DFT results

Formula  Symmetry  Method  Remark  Result
AlInN2  No. 156  PET-OMAD-S (machine-learned potential)  -  unit cell volume 51.68 Å³; number of formula units Z 1
AlSb  F-43m  r²SCAN+rVV10  -  unit cell volume (8 atoms) 233.6 Å³
Al3TcTh2  No. 194  DFT-r2SCAN  -  unit cell volume (Z = 2) 247.0 Å³
Ta2Mn3O8  No. 88  revPBE+D3  D3 may have made this false  unit cell volume 1234 Å³; number of atoms in the cell 104
CdPb4Te5  No. 87  GFN1-xTB (tight binding)  -  unit cell volume (20 atoms) 600.2 Å³; volume per atom 30.01 Å³
Zn6Cd4Se3STe6  No. 8  PET-MAD-S 1.6+D3(BJ) (machine-learned potential)  -  unit cell volume 1110 Å³; number of formula units Z 2
siderite (iron carbonate)  -  PBEsol, at 300 K with vibrations, on the crystal relaxed again in that  -  unit cell volume (hexagonal axes) 285.9 Å³; number of formula units Z 6
GaZn3ScSe6  No. 160  DFT (LDA)  -  unit cell volume (hexagonal axes, Z = 3) 743.1 Å³; volume per atom 22.52 Å³